Compound & Space group & Method & Result \\
\hline
CuLi3O3 & P42/mnm, no. 136 & r2SCAN & elastic modulus c11 126 GPa; elastic modulus c12 69.7 GPa; elastic modulus c13 62.9 GPa; elastic modulus c33 132 GPa; elastic modulus c44 32.4 GPa; elastic modulus c66 69.8 GPa \\
AsNZr3 & Cmcm, no. 63 & r2SCAN & elastic modulus c11 284 GPa; elastic modulus c12 118 GPa; elastic modulus c13 115 GPa; elastic modulus c22 227 GPa; elastic modulus c23 118 GPa; elastic modulus c33 330 GPa \\
As2La5Si2 & Cmce, no. 64 & r2SCAN+rVV10 & elastic modulus c44 28.3 GPa; elastic modulus c55 33.7 GPa; elastic modulus c66 13.7 GPa \\
brannerite-type zinc metavanadate & C2/m, no. 12 & r2SCAN & elastic modulus c44 49.3 GPa; elastic modulus c55 45.5 GPa; elastic modulus c66 52.3 GPa; elastic modulus c15 -20.1 GPa; elastic modulus c25 -53.0 GPa; elastic modulus c35 -49.8 GPa \\
La3O12SrTi4 & P1, no. 1 & r2SCAN+U & elastic modulus c45 -0.1 GPa; elastic modulus c46 0.5 GPa; elastic modulus c56 0.0 GPa \\
In3Se2 & Fdd2, no. 43 & r2SCAN+rVV10 & elastic modulus c11 79.5 GPa; elastic modulus c12 34.4 GPa; elastic modulus c13 20.2 GPa; elastic modulus c22 63.9 GPa; elastic modulus c23 29.6 GPa; elastic modulus c33 59.4 GPa \\
Cd2IP3 & C2/c, no. 15 & r2SCAN & elastic modulus c11 96.1 GPa; elastic modulus c12 45.1 GPa; elastic modulus c13 23.9 GPa; elastic modulus c22 96.4 GPa; elastic modulus c23 29.3 GPa; elastic modulus c33 85.2 GPa \\
CuInSSe & R3m, no. 160 & r2SCAN & elastic modulus c11 97.9 GPa; elastic modulus c12 53.2 GPa; elastic modulus c13 41.2 GPa; elastic modulus c33 112 GPa; elastic modulus c44 18.2 GPa; elastic modulus c14 -9.1 GPa \\
Al2P4S13 & P-1, no. 2 & r2SCAN+rVV10 & elastic modulus c24 -10.1 GPa; elastic modulus c25 0.0 GPa; elastic modulus c26 9.1 GPa; elastic modulus c34 -1.4 GPa; elastic modulus c35 9.3 GPa; elastic modulus c36 -5.2 GPa \\
Au4CuSi & P-1, no. 2 & r2SCAN & elastic modulus c24 5.5 GPa; elastic modulus c25 0.9 GPa; elastic modulus c26 -14.9 GPa; elastic modulus c34 -11.7 GPa; elastic modulus c35 5.6 GPa; elastic modulus c36 -13.2 GPa \\
C30H24N4 & P-1, no. 2 & r2SCAN+rVV10 & elastic modulus c45 -2.6 GPa; elastic modulus c46 -3.0 GPa; elastic modulus c56 2.4 GPa \\
Ti2Fe2Rh2GaAl & P-4m2 & r2SCAN & elastic modulus c11 387 GPa; elastic modulus c12 124 GPa; elastic modulus c13 132 GPa; elastic modulus c33 380 GPa; elastic modulus c44 132 GPa; elastic modulus c66 124 GPa \\
Sc3Fe7B2 & R-3m & r2SCAN & elastic modulus c11 262 GPa; elastic modulus c12 86.6 GPa; elastic modulus c13 84.2 GPa; elastic modulus c33 281 GPa; elastic modulus c44 87.9 GPa; elastic modulus c14 8.2 GPa \\
C4H8AsOPS2 & P-1, no. 2 & r2SCAN+rVV10 & elastic modulus c11 29.0 GPa; elastic modulus c12 8.4 GPa; elastic modulus c13 7.5 GPa; elastic modulus c22 28.3 GPa; elastic modulus c23 8.5 GPa; elastic modulus c33 27.3 GPa \\
AsSe2Ti2 & R-3m, no. 166 & r2SCAN+rVV10 & elastic modulus c11 146 GPa; elastic modulus c12 38.1 GPa; elastic modulus c13 20.4 GPa; elastic modulus c33 59.1 GPa; elastic modulus c44 17.7 GPa; elastic modulus c14 -6.2 GPa \\
Ca2MgS3 & Immm, no. 71 & r2SCAN & elastic modulus c11 128 GPa; elastic modulus c12 29.4 GPa; elastic modulus c13 42.7 GPa; elastic modulus c22 133 GPa; elastic modulus c23 29.1 GPa; elastic modulus c33 128 GPa \\
CrMgMn3O8 & Cm, no. 8 & r2SCAN+U and HSE06 & elastic modulus c11 239 GPa; elastic modulus c12 89.9 GPa; elastic modulus c13 88.7 GPa; elastic modulus c22 261 GPa; elastic modulus c23 78.2 GPa; elastic modulus c33 248 GPa \\
RhIr3Al4 & I4/mmm & r2SCAN & elastic modulus c11 411 GPa; elastic modulus c12 136 GPa; elastic modulus c13 179 GPa; elastic modulus c33 367 GPa; elastic modulus c44 137 GPa; elastic modulus c66 91.4 GPa \\
Cs3SnPSe7 & P-1 & r2SCAN+rVV10 & elastic modulus c44 12.2 GPa; elastic modulus c55 6.7 GPa; elastic modulus c66 5.4 GPa; elastic modulus c14 -0.8 GPa; elastic modulus c15 -0.4 GPa; elastic modulus c16 0.9 GPa \\
Hf2MnRh & P4/mmm, no. 123 & r2SCAN & elastic modulus c11 332 GPa; elastic modulus c12 116 GPa; elastic modulus c13 109 GPa; elastic modulus c33 343 GPa; elastic modulus c44 72.9 GPa; elastic modulus c66 73.4 GPa \\
MgYZn3 & Cmcm, no. 63 & r2SCAN & elastic modulus c11 79.1 GPa; elastic modulus c12 40.4 GPa; elastic modulus c13 45.6 GPa; elastic modulus c22 150 GPa; elastic modulus c23 29.1 GPa; elastic modulus c33 146 GPa \\
MgS8Ti4 & C2/m, no. 12 & r2SCAN & elastic modulus c46 -2.8 GPa \\
Sr4V4O11 & Pm & r2SCAN+U and HSE06 & elastic modulus c46 20.8 GPa \\
AgAu2Mg3 & P4/mmm, no. 123 & r2SCAN & elastic modulus c11 107 GPa; elastic modulus c12 73.9 GPa; elastic modulus c13 73.3 GPa; elastic modulus c33 103 GPa; elastic modulus c44 56.4 GPa; elastic modulus c66 55.8 GPa \\
ClH2O2Tm & P21/m, no. 11 & r2SCAN+rVV10 & elastic modulus c46 5.5 GPa \\
Fe2O6Pt & Pnnm, no. 58 & r2SCAN+U & elastic modulus c11 116 GPa; elastic modulus c12 77.6 GPa; elastic modulus c13 82.3 GPa; elastic modulus c22 307 GPa; elastic modulus c23 112 GPa; elastic modulus c33 231 GPa \\
AuInMgSc & F-43m, no. 216 & r2SCAN & elastic modulus c11 96.3 GPa; elastic modulus c12 76.3 GPa; elastic modulus c44 54.3 GPa \\
Mg3Ni8Zr & R3m, no. 160 & r2SCAN & elastic modulus c11 255 GPa; elastic modulus c12 103 GPa; elastic modulus c13 95.0 GPa; elastic modulus c33 263 GPa; elastic modulus c44 66.2 GPa; elastic modulus c14 -12.6 GPa \\
Sc4IrCu3 & R-3m & r2SCAN & elastic modulus c11 177 GPa; elastic modulus c12 82.5 GPa; elastic modulus c13 76.5 GPa; elastic modulus c33 182 GPa; elastic modulus c44 42.8 GPa; elastic modulus c14 -7.2 GPa \\
C4H10CaN8O6 & P-1, no. 2 & r2SCAN+rVV10 & elastic modulus c45 -10.1 GPa; elastic modulus c46 5.9 GPa; elastic modulus c56 -1.3 GPa \\
AlRh2Zr2 & Immm, no. 71 & r2SCAN & elastic modulus c44 21.1 GPa; elastic modulus c55 42.4 GPa; elastic modulus c66 51.1 GPa \\
CoLa3Ru & P21/m, no. 11 & r2SCAN & elastic modulus c11 97.6 GPa; elastic modulus c12 40.2 GPa; elastic modulus c13 44.1 GPa; elastic modulus c22 71.3 GPa; elastic modulus c23 45.1 GPa; elastic modulus c33 48.4 GPa \\